| formula | symmetry | method | remark | result |
|---|---|---|---|---|
| ZnIrSc | Cmcm | DFT (r2SCAN) | - | unit cell volume 200.5 Å³; number of atoms in the cell 12 |
| RuYH$_3$ | Pm-3m | DFT (r2SCAN) | - | cell volume (Z = 1) 48.05 Å³; volume per atom 9.610 Å³ |
| HgAg$_2$SiSTe$_3$ | Cm | PBEsol+U | - | unit-cell volume 450.2 Å³; number of formula units Z 2; volume per atom 28.14 Å³ |
| Bi$_2$Sb$_2$S$_3$Se$_3$ | P1 | SevenNet-0+D3(BJ) (machine-learned potential) | - | unit cell volume 259.1 Å³; number of formula units Z 1; volume per atom 25.91 Å³ |
| AgAuPdY | I-4m2 | SevenNet-0 (machine-learned potential) | doubtful: it relaxed to a cell whose proportions differ from the given one's by over 8% | volume of the unit cell 157.2 Å³; number of atoms in the cell 8 |
| AlGa$_5$N$_4$As$_2$ | P3m1 | MACE-MPA-0 (machine-learned potential) | - | unit cell volume (12 atoms) 182.7 Å³; volume per atom 15.23 Å³ |
| Cu$_3$Rh | I4/mmm | PET-OMat-S (machine-learned potential) | - | unit cell volume 100.4 Å³; number of formula units Z 2 |
| TiO$_2$ | Fd-3m | DFT-PBEsol | - | unit cell volume (Z = 8) 578.7 Å³ |
| TcSn$_2$Zr$_{12}$SiO$_{32}$ | Fmm2 | PBE0 | - | unit cell volume 2118 Å³; number of atoms in the cell 192 |
| hexagonal barium platinate (BaPtO₃) | P6₃mc, No. 186 | DFT (r2SCAN) | - | unit cell volume (Z = 2) 156.9 Å³ |
| BaLi$_4$P$_2$ | I4$_1$/amd | PET-MAD-S 1.6 (machine-learned potential) | - | volume of the unit cell 705.8 Å³; number of formula units Z 4 |
| SnSi$_3$ | Fmm2 | DFT (LDA) | - | cell volume 389.8 Å³; number of formula units Z 4 |
| Ag$_2$KCsO$_4$ | C2 | DFT-PBEsol | - | volume of the conventional unit cell (16 atoms) 358.0 Å³ |
| Pt$_3$SrBa$_2$Sb$_3$ | R32 | DFT-PBEsol | - | unit-cell volume (hexagonal axes) 756.0 Å³; number of atoms in the cell 27 |
| Sn$_2$Cu$_3$Ag$_3$ | Pmm2 | DFT (LDA) | - | unit cell volume (8 atoms) 124.9 Å³; volume per atom 15.61 Å³ |
| AuZnSr$_4$ | P4/mmm | DFT-PBEsol | - | unit cell volume 220.1 Å³; number of atoms in the cell 6 |
| V$_5$B$_2$S | I4/mcm | DFT (r2SCAN) | - | volume of the unit cell (32 atoms) 338.9 Å³ |
| Al$_2$S$_3$ | Cmc2$_1$ | r2SCAN+rVV10 | - | volume of the conventional unit cell (Z = 4) 391.4 Å³ |
| rock-salt CsH | Fm-3m | revPBE | - | unit-cell volume (8 atoms) 289.0 Å³ |
| MoV$_4$Ti | F-43m | DFT-PBEsol | - | volume of the unit cell (24 atoms) 336.8 Å³; volume per atom 14.03 Å³ |
| TaTeI$_3$ | C2/c | hybrid DFT (HSE06) | - | unit cell volume (Z = 8) 1671 Å³ |
| MoZr$_2$Sb | P4/mmm | SOGGA | - | volume of the conventional unit cell 78.14 Å³; number of formula units Z 1 |
| Cd$_2$CaP$_2$ | P-3m1 | PET-OMAD-S (machine-learned potential) | - | unit cell volume 108.2 Å³; number of atoms in the cell 5 |
| Li2Sr4Mg6N7 | P3m1 | DFT (r2SCAN) | - | unit cell volume (Z = 1) 289.8 Å³ |
| Li6NbPS8 | P-42m | DFT (r2SCAN) | - | unit-cell volume 330.9 Å³; number of formula units Z 1 |
| CuPt$_5$ | Cmmm | DFT (r2SCAN) | - | volume of the unit cell 177.0 Å³; number of atoms in the cell 12 |
| AgPdY$_2$ | Fm-3m | DFT (r2SCAN) | - | cell volume V (Z = 4) 361.0 Å³ |
| RhNaSe$_2$ | P-3m1 | DFT (r2SCAN) | - | unit-cell volume 81.44 Å³; number of formula units Z 1; volume per atom 20.36 Å³ |
| LaLi$_3$As$_2$ | P-3m1 | SevenNet-l3i5 (machine-learned potential) | - | cell volume 116.3 Å³; number of atoms in the cell 6 |
| Lu$_3$La$_5$O$_{12}$ | Pm | DFT (r2SCAN) | - | cell volume V (20 atoms) 289.8 Å³; volume per atom 14.49 Å³ |
| AgPd$_5$Sc$_3$ | P6$_3$/mcm | DFT (r2SCAN) | - | cell volume (18 atoms) 304.4 Å³ |
| InCuCa$_2$ | P-3m1 | DFT (r2SCAN) | - | unit cell volume 1920 Å³; number of atoms in the cell 76 |